formula & symmetry & case & theory & result \\
\hline
LaPt2Si & Cmcm, No. 63 & - & r²SCAN & current spin polarization P (majority minus minority) 0.0 % \\
Ga2AlN3 & P3m1 & +3% biaxial strain in the (0001) plane & PBEsol & relative change in the (0001) interplanar spacing -1.214 % \\